Calculated properties

| Compound | Symmetry | Theory | Remark | Result |
|---|---|---|---|---|
| CoAg3 intermetallic | P-6m2, no. 187 | PBE | another spin order may be lower | magnetic moment per formula unit 1.81 μB |
| MnCu4In intermetallic | P63mc, no. 186 | r2SCAN | - | magnetic moment 4.27 μB per formula unit |
| ruthenium bromide RuBr3 | P63/mcm, no. 193 | r2SCAN+rVV10 | - | magnetic moment 0.3 μB per formula unit |
| yttrium bismuth sulfide Y4Bi2S9 | C2/m, no. 12 | HSE06+D3 | - | magnetic moment per formula unit 0.00 μB |
| CaY2Al2 intermetallic | Pmmn, no. 59 | r2SCAN | - | net moment per formula unit 0.18 μB |
| cesium cadmium telluride Cs8Cd9Te15 | Cm, no. 8 | r2SCAN+rVV10 | - | magnetic moment per formula unit 0.00 μB |
| Cs2Sr4I9 | P-1 | r2SCAN+rVV10 | - | net magnetic moment 0.00 μB per formula unit |
| barium molybdenum oxide Ba4Mo3O10 | I4/mmm, no. 139 | r2SCAN | - | magnetic moment per formula unit 0.00 μB |
| natroxalate (C2Na2O4) | - | r2SCAN | - | total magnetic moment 0.00 μB per formula unit |
| hafnium tantalum antimonide HfTa2Sb | P42/mmc, no. 131 | r2SCAN | - | net magnetic moment per formula unit 0.00 μB |
| cesium molybdenum chloride Cs2MoCl4 | P4/mmm, no. 123 | HSE06 | - | total spin moment 0.00 μB per formula unit |
| WCrO6 | P4/mmm | PBE | - | magnetic moment 0.18 μB/formula unit |
| cesium gold sulfide CsAuS | Cmcm, no. 63 | HSE06 | - | magnetic moment 0.00 μB/formula unit |
| TlCl2 | R3m | r2SCAN+rVV10 | - | magnetic moment 0.00 μB/formula unit |
| zinc indium telluride Zn3In2Te6 | R3, no. 146 | r2SCAN | - | total magnetic moment 0.00 μB/formula unit |
| PbTaSe2 | P-6m2 | BEEF-vdW | - | total spin moment per formula unit 0.00 μB |
| S2Sc4Se3 | C2/m, no. 12 | r2SCAN | - | magnetic moment per formula unit 0.00 μB |
| tantalum niobium chromium nitride Ta2Nb2CrN5 | I4mm, no. 107 | OFR2 | not the ground state | total spin moment per formula unit 2.93 μB |
| C51O | R3, no. 146 | HSEsol | - | total magnetic moment per formula unit 0.00 μB |
| Ce3TiBi5 intermetallic | P63/mcm, no. 193 | r2SCAN+rVV10 | the magnetic order is undecided | total spin moment 1.09 μB per formula unit |
| Zr5NiSb3 | P63/mcm | PBE | - | total magnetic moment per formula unit 0.00 μB |
| barium bismuth arsenide Ba4Bi5As2 | P2/m, no. 10 | r2SCAN+rVV10 | - | magnetic moment 0.00 μB/formula unit |
| O4PYb | I41/amd, no. 141 | HSE06 | in its own antiferromagnetic order | net moment 0.00 μB/formula unit |
| Sc4AgC2I | P2/m | r2SCAN+rVV10 | - | net moment 0.90 μB per formula unit |
| copper iridium oxide Cu2IrO5 | C2/c, no. 15 | r2SCAN | - | net magnetic moment 0.00 μB/formula unit |
| manganese chromium aluminum boride Mn3CrAl2B4 | Cm, no. 8 | LDA | - | net moment 0.00 μB per formula unit |
| nickel gold sulfide NiAu4S3 | P63/mmc, no. 194 | r2SCAN+rVV10 | - | total spin moment per formula unit 0.00 μB |
| Co4Ni | Immm | PBEsol | - | net magnetic moment per formula unit 7.12 μB |
| KY2PS2 | P-3m1 | r2SCAN | - | total spin moment 0.00 μB/formula unit |
| vanadium fluoride VF4 | P21/c, no. 14 | rVV10 | other calculations of this phase find no net moment | total spin moment 1.0 μB per formula unit |
| zirconium thallium boride Zr4TlB7 | P-6m2, no. 187 | r2SCAN | - | magnetic moment 0.00 μB/formula unit |
| ClGdHI | P63mc, no. 186 | r2SCAN+rVV10 | - | magnetic moment 0.00 μB per formula unit |